Computed values

When Ni58Zr35Si7 glass (at.%) is calculated with r²SCAN (remark: a learned potential made the glass; not converged), the absolute Seebeck coefficient at 300 K is 4.8 uV/K.

We ran r²SCAN on W60Zr26Ta14 glass (at.%) (remark: a learned potential made the glass; not converged) and found that its absolute Seebeck coefficient at 300 K is 1.8 uV/K.

When amorphous Ta76Ni12Si12 is calculated with r²SCAN (remark: a learned potential made the glass; not converged), the absolute Seebeck coefficient at 300 K is -0.6 uV/K.

We ran r²SCAN on Nb30Cu20Ni20Ti15Zr15 glass (at.%) (remark: a learned potential made the glass; not converged) and found that its absolute Seebeck coefficient at 300 K is 3.3 uV/K.